Simulation summary

[MACE-MPA-0 (machine-learned potential)] orthorhombic Ti2CaBaO6 (#25) (remark: doubtful: it relaxed to a cell whose proportions differ from the given one's by over 8%): unit-cell volume = 131.7 Å³, number of atoms in the cell = 10
[GGA-PBEsol] orthorhombic In3Al2Ga2P7 (#44): cell volume V = 624.6 Å³, number of formula units Z = 2, volume per atom = 22.31 Å³
[r2SCAN meta-GGA] tetragonal Ba2OSe (#129): cell volume (8 atoms) = 237.0 Å³, volume per atom = 29.62 Å³
[r2SCAN+rVV10] cubic LaKCs2Cl6 (#225): unit-cell volume = 1466 Å³, number of formula units Z = 4, volume per atom = 36.66 Å³